Q: What does TPSS give for a neutral sulfur antisite on the molybdenum site (site 3 of 3) in orthorhombic Mo₃ReS₈ [No. 25] (24-site supercell, all Δμ = 0 relative to the elemental phases) (remark: doubtful: it includes the strain energy of another functional's geometry)?
A: The energy of formation is 6.16 eV.

Task: estimate the LDA result for neutral Co on the Ni site (Co<sub>Ni</sub>) in Fe<sub>3</sub>Co<sub>2</sub>Ni [P4/mmm, no. 123] (24-atom supercell, referenced to the pure elements).
Answer: energy of formation -0.17 eV

Q: What does BLYP give for a neutral native Zn interstitial (Zn<sub>i</sub>) in MgZn<sub>5</sub>O<sub>6</sub> [Cm, no. 8] (24-atom supercell, referenced to the pure elements) (remark: doubtful: it includes the strain energy of another functional's geometry)?
A: The energy of formation is 4.35 eV.

Q: What does PBEsol+D3(BJ) give for a neutral H interstitial in LiOH [P4/nmm] (48-atom cell, from the pure elements) (remark: doubtful: it includes the strain energy of another functional's geometry)?
A: The energy of formation is 1.94 eV.

Q: What does PBE give for a neutral Cu interstitial defect (Cu<sub>i</sub>) in antifluorite potassium oxide (48-atom cell, K-rich growth conditions) (remark: doubtful: it includes the strain energy of another functional's geometry)?
A: The energy of formation is 3.39 eV.

Task: estimate the r2SCAN result for a neutral Cu-site vacancy (V<sub>Cu</sub>) in CuRh<sub>2</sub>Se<sub>4</sub> [I4<sub>1</sub>/amd, no. 141] (28-atom supercell, referenced to the pure elements).
Answer: energy of formation 0.94 eV

Task: estimate the PET-OMat-S (machine-learned potential) result for a neutral Ag interstitial in LiAg3 [P63/mmc] (under +3% of biaxial strain in the (0001) plane, 24-atom cell, Ag-rich).
Answer: energy of formation 1.52 eV

Task: estimate the PBE+D3(BJ) result for a neutral Se-site vacancy (V<sub>Se</sub>) in Ga<sub>2</sub>SeS [P6<sub>3</sub>mc, no. 186] (referenced to the elemental phases, 32 atoms per supercell, biaxial ε<sub>∥</sub> = -1.5% in (0001)).
Answer: energy of formation 2.40 eV